Calculated properties

At the r²SCAN level, Pt6VHf [P4/mmm, tetragonal] shows a worst-axis ρ0λ of 19.9 ×10⁻¹⁶ Ω m² and a transport spin polarisation of 11 %. At the r²SCAN with HSE06 band edges level, an In monovacancy (V_In) in InScCu2O4 [P-3m1, trigonal] (remark: further charges may be stable) shows an unpaired-electron count n_unp at a net charge of -2 of 1 and an unpaired-electron count n_unp at a net charge of -3 of 0.00. According to r²SCAN+rVV10, TlCuSbBr6 [C2] has a nearest-neighbour bond length d(Cu–Br) of 2.44 Å, a nearest-neighbour bond length d(Sb–Br) of 2.68 Å and a nearest-neighbour bond length d(Tl–Br) of 3.19 Å. According to r²SCAN, RuFeMg2As2 [C2/m, monoclinic] has an elastic constant C46 of 3.3 GPa. At the r²SCAN level, the (010) surface plane of Zr6Ba2O13 [C2/m, monoclinic] (terminated by Zr6Ba2O13 over Zr6Ba2O13) shows an azimuthally averaged tensile surface stress of 0.4 N/m. At the r²SCAN+U level, Mo2Sm2O7 [I41/a, tetragonal] shows a G of 89.1 GPa, an E-modulus of 232 GPa, a Poisson's ratio of 0.30, a calculated density of 7.08 g/cm³, a hydrostatic bulk modulus of 195 GPa and a universal anisotropy index (5G_V/GR + KV/KR − 6) of 0.00. According to r²SCAN+rVV10 with HSE06 band edges, Co at the Mg position (Co_Mg) in ZnMgSe2 [Pmn21, orthorhombic] (at the defect's most favorable μ limit) has a formation energy (charge +2, Fermi level at VBM) of 0.61 eV, a formation energy (charge +1, Fermi level at VBM) of -0.04 eV, a formation energy (charge 0, Fermi level at VBM) of 0.14 eV and a formation energy (charge -1, Fermi level at VBM) of 2.82 eV. At the HSE06+D3 level, CO2 (carbon dioxide) [P42/mnm, tetragonal] (at p = 1.5 GPa) shows a me* of 0.71 m_0. At the r²SCAN level, Fe2Sr2P2N [C2/m, monoclinic] shows a compression modulus of 69 GPa. According to r²SCAN+U+rVV10, the (40-1) surface of FeNF2 [C2/m] (ending in F over Fe) has a surface energy γ of 0.23 J m⁻². At the r²SCAN level, Sc4SbTe3 [Pm-3m, cubic] shows a calculated density of 5.59 g/cm³, an energy relative to competing phases of 55 meV atom⁻¹, an energy of cohesion of 4.43 eV atom⁻¹ and a density of states at the Fermi level of 0.62 per eV per atom. According to the study of a defect (r²SCAN+rVV10, along one configuration coordinate), N on O's site in (COS)(CO2)7 [R3] has a room-temperature spectral width of the acceptor emission of 0.62 eV and a defect electron-phonon coupling strength (Huang-Rhys S) of 3.1. According to r²SCAN, BiCaO3 [R3, rhombohedral] (calculated at 600 K) has a frequency at which the normalised accumulated lattice thermal conductivity reaches 50% of 42 cm-1 and a frequency at which the normalised accumulated lattice thermal conductivity reaches 90% of 159 cm-1. At the r²SCAN level, Pb2PdF6 [Cmce] shows a volume of 16.2 Å3/atom. At the r²SCAN level, Ga2AgMg [C2/c, monoclinic] shows an unscreened free-carrier plasma energy ħω_p of 6.30 eV, a lowest bare plasma energy over all polarisations of 5.75 eV, a lowest plasmon frequency of 11.90 eV, a localised surface plasmon Q factor (−ε1/ε2) for 633 nm light of 1.0, a percentage of solar radiation absorbed by an opaque slab of 21 % and a daylight transmittance of a 10 nm film of 15 %. According to r²SCAN+rVV10, TlRbCsSb [Imm2, orthorhombic] has a Cs 5p PDOS per atom integrated over occupied states of 5.9, a band center ε_5p − E_VBM of occupied Cs states of -10.09 eV, a Rb 4p PDOS per atom integrated over occupied states of 6.0, a band center ε_4p − E_VBM of occupied Rb states of -13.02 eV, a Tl 6s PDOS per atom integrated over occupied states of 1.7 and a band center ε_6s − E_VBM of occupied Tl states of -6.22 eV. According to r²SCAN+rVV10, cubic Rb2S(111) grown on trigonal AlAsO4(0001) has an ideal work of separation of 1.23 J m⁻², a shortest distance across the interface of 2.19 Å and an interface dipole potential step ΔV of -3.09 eV. According to r²SCAN+rVV10, RbCsTe5 [Cm, monoclinic] has an energy above the hull (EAH) of 4 meV atom⁻¹, an energy of cohesion of 2.68 eV atom⁻¹, a calculated density of 5.03 g/cm³ and a ΔEf with SOC of -0.657 eV atom⁻¹. At the r²SCAN level, hR24-tungsten triboride shows an unscreened free-carrier plasma energy ħω_p of 3.24 eV, a lowest bare plasma energy over all polarisations of 3.15 eV, a percentage of solar radiation absorbed by an opaque slab of 55 %, a daylight transmittance of a 10 nm film of 31 %, an energy width ΔE of the hyperbolic window of 0.00 eV and an average interband ε₂ between 800 and 2500 nm of 15. At the r²SCAN level, MnYC2 [Cmcm, orthorhombic] shows a G of 118 GPa, an E-modulus of 289 GPa, a Poisson's ratio of 0.22, a calculated density of 5.74 g/cm³, a hydrostatic bulk modulus of 169 GPa and a universal anisotropy index (5G_V/GR + KV/KR − 6) of 0.74. At the r²SCAN level, Cr3NiNa4Se8 [R-3m, rhombohedral] shows a Fermi-level density of states of 0.13 per eV per atom. According to HSE06, PdInBi [P63mc] has a formation energy from the elements of -0.34 eV atom⁻¹. According to r²SCAN with HSE06 band edges, a Si monovacancy (V_Si) in paracelsian-type Ga2SrSi2O8 (Wyckoff site 4e at 0.45, 0.7, 0.06, growth conditions giving the lowest defect formation energy) has a formation energy (charge -4, Fermi level at VBM) of 20.68 eV. At the r²SCAN level, Zr2MnPt [P4/mmm] shows a net spin moment of 0.00 Bohr magnetons per atom. According to r²SCAN+rVV10, AuK8I4Br3 [R-3m, rhombohedral] has a zz component of the Br electric-field-gradient tensor in its principal axis system of -1.85 ×10²¹ V/m², an EFG asymmetry parameter η at the Br site of 0.00, a Br quadrupolar coupling magnitude of 13.8 MHz and a highest zero-field quadrupole resonance frequency of the Br nuclei of 6.90 MHz. At the r²SCAN+rVV10 level, Na5Mg10In4GaTe20 [Pmn21] shows a volume of 35.2 Å3/atom. According to r²SCAN+rVV10 shifted to the HSE06 gap, FeIn2Te4 [I-4] has a RI (long-wavelength limit) of 2.82, an optical permittivity ε_opt of 7.93, a refractive index n (λ = 589 nm) of 3.20, a long-wavelength Δn of 0.068, a Δn(589 nm) of 0.209 and a photon energy hν at the 1 per micron onset of direct absorption of 1.97 eV. According to PBEsol+DMFT at 600 K, paramagnetic, NiAlBO4 [Pnma] (double counting: following, bands: pbesol, kelvin: 600) has a maximum single-axis long-lived local moment of the paramagnetic phase from DMFT of 1.89 Bohr magnetons and a largest instantaneous local magnetic moment along one axis from DMFT of 1.92 Bohr magnetons. According to HSE06, C3H6F3O3SSe2 [P-1, triclinic] has a computed minimum direct energy gap of 1.93 eV and a computed band gap including spin-orbit coupling of 1.94 eV. At the HSE06 level, a Bi monovacancy (V_Bi) in BiO(IO3) (bismuth oxyiodate) [Pca21, orthorhombic] (remark: further charges may be stable) shows a (+1/+2) charge transition level above the VBM of 0.45 eV, a (+1/+2) charge transition level below the CBM of 3.10 eV, a (-3/+1) charge transition level above the VBM of 1.28 eV and a (-3/+1) charge transition level below the CBM of 2.27 eV. According to r²SCAN, Al7Pd4Y3 [C2/m, monoclinic] has an absorptive part of the interband relative permittivity at 0.5 eV of 83, an absorptive part of the interband relative permittivity at 0.75 eV of 54, an absorptive part of the interband relative permittivity at 1 eV of 44, an absorptive part of the interband relative permittivity at 1.25 eV of 36, an absorptive part of the interband relative permittivity at 1.5 eV of 28 and an absorptive part of the interband relative permittivity at 2 eV of 17. According to PBEsol, the (010) surface plane of GaVTi2 [Cmcm, orthorhombic] has a vacuum work function of 4.81 eV.